DFT results

At the DFT (r2SCAN) level, SmBi2O4Cl [P4/mmm, #123] shows an average Bader volume of Sm of 14.6 Å³, an average Bader volume of Bi of 20.1 Å³, an average Bader volume of O of 13.4 Å³ and an average Bader volume of Cl of 28.9 Å³.
At the DFT (r2SCAN) level, Sr3IrO6 [R-3] shows an average Bader volume of Sr of 17.5 Å³, an average Bader volume of Ir of 10.8 Å³ and an average Bader volume of O of 16.0 Å³.
According to r2SCAN+rVV10, C12H14N2O5 [P-1] has an average Bader volume of C of 8.7 Å³, an average Bader volume of H of 4.8 Å³, an average Bader volume of O of 17.4 Å³ and an average Bader volume of N of 10.8 Å³.
At the r2SCAN+rVV10 level, C8H6BrCl3O [P-1, #2] shows an average Bader volume of C of 9.1 Å³, an average Bader volume of H of 5.8 Å³, an average Bader volume of O of 12.8 Å³, an average Bader volume of Br of 34.9 Å³ and an average Bader volume of Cl of 29.4 Å³.
At the r2SCAN+rVV10 level, C9H9Cl3 [P-1, #2] shows an average Bader volume of C of 9.3 Å³, an average Bader volume of H of 6.2 Å³ and an average Bader volume of Cl of 27.2 Å³.
At the r2SCAN+U level, Cs2PuBr6 [Fm-3m] shows an average Bader volume of Cs of 40.6 Å³, an average Bader volume of Pu of 18.9 Å³ and an average Bader volume of Br of 41.1 Å³.
At the DFT (r2SCAN) level, HfNi9Sn2 [P4/mmm, #123] shows an average Bader volume of Hf of 11.9 Å³, an average Bader volume of Ni of 12.1 Å³ and an average Bader volume of Sn of 14.8 Å³.
According to r2SCAN+rVV10, CsZnUSe3 [Cmcm, #63] has an average Bader volume of Cs of 38.2 Å³, an average Bader volume of Zn of 14.6 Å³, an average Bader volume of U of 22.4 Å³ and an average Bader volume of Se of 37.3 Å³.
According to DFT (r2SCAN), CsUVO6 [P21/c] has an average Bader volume of Cs of 36.8 Å³, an average Bader volume of U of 14.2 Å³, an average Bader volume of V of 7.1 Å³ and an average Bader volume of O of 16.4 Å³.
According to DFT (r2SCAN), La5Cu4GaAl15 [I4mm] has an average Bader volume of La of 22.9 Å³, an average Bader volume of Cu of 25.5 Å³, an average Bader volume of Ga of 28.5 Å³ and an average Bader volume of Al of 16.7 Å³.
According to r2SCAN+U, MgCoRuO6 [P-31c] has an average Bader volume of Mg of 4.8 Å³, an average Bader volume of Co of 6.8 Å³, an average Bader volume of Ru of 8.9 Å³ and an average Bader volume of O of 11.8 Å³.
According to DFT (r2SCAN), SrAu3Sn2 [C2/m, #12] has an average Bader volume of Sr of 18.8 Å³, an average Bader volume of Au of 24.6 Å³ and an average Bader volume of Sn of 23.1 Å³.